- Pt$_{2}$Ga$_{3}$ with 4/8 substitution of Pt atoms by Au and 2/12 substitution of Ga atoms by Al: DFT (r2SCAN) (remark: it fails the test of stability) relative formation volume ΔV$_{f}$/V$_{elements}$ -0.721 %, formation enthalpy ΔH$_{f}$ -0.465 eV/atom, energy above the convex hull of competing phases 0.062 eV/atom
- Pt2Sn3: DFT (r2SCAN) relative formation volume ΔV$_{f}$/V$_{elements}$ -4.70 %, formation enthalpy ΔH$_{f}$ -283.5 kJ/mol, energy above the convex hull of competing phases -3.10 kJ/mol, elastic modulus (E) 96.5 GPa, bulk modulus (K) 119 GPa, modulus of rigidity (G) 35 GPa
- Sn-substituted Cu$_{7}$In$_{3}$ (2 of 12 In sites): DFT (r2SCAN) relative formation volume ΔV$_{f}$/V$_{elements}$ -9.50 %, formation enthalpy ΔH$_{f}$ -0.0324 eV/atom, energy above the convex hull of competing phases 0.0044 eV/atom
- CuAl with Zn on 5 of 10 Al sites: DFT (r2SCAN) relative formation volume ΔV$_{f}$/V$_{elements}$ 1.29 %, formation enthalpy ΔH$_{f}$ -0.1720 eV/atom, energy above the convex hull of competing phases 0.0179 eV/atom